Simulation summary

formula, space group, theory, result
AlBN2, "R3m, rhombohedral", SCAN, conventional cell volume (hexagonal axes) 97.98 Å³; number of atoms in the cell 12
LiGaO2, R3m, PET-OMAD-S (machine-learned potential), cell volume V (hexagonal axes) 129.7 Å³; number of formula units Z 3
Na4Bi3, I4/mmm, vdW-DF3-opt2, cell volume V 410.1 Å³; number of formula units Z 2
Pd3AuW2, "Pmm2, orthorhombic", HISS, cell volume 89.86 Å³; number of atoms in the cell 6
NbTaAl2S8, "Immm, orthorhombic", SevenNet-l3i5 (machine-learned potential), unit cell volume 488.4 Å³; number of formula units Z 2
SnNiP, "P2_1/c, monoclinic", r2SCAN, cell volume 201.0 Å³; number of atoms in the cell 12
Ni2Pt9In, P4/mmm, r2SCAN, volume of the unit cell 179.0 Å³; number of formula units Z 1
Hf2CN, "R-3m, rhombohedral", MS2, unit cell volume (hexagonal axes) 142.0 Å³; number of atoms in the cell 12
PdCuCa2N2, "Pmmm, orthorhombic", r2SCAN, cell volume V 95.22 Å³; number of formula units Z 1
matlockite (PbFCl), "P4/nmm, tetragonal", PET-OMat-S (machine-learned potential), cell volume 126.7 Å³; number of formula units Z 2
ordered InP0.75As0.25, "Pmm2, orthorhombic", r2SCAN, cell volume 211.3 Å³; number of atoms in the cell 8
ZnFeP2O7, P1, SevenNet-l3i5 (machine-learned potential), unit-cell volume 129.6 Å³; number of atoms in the cell 11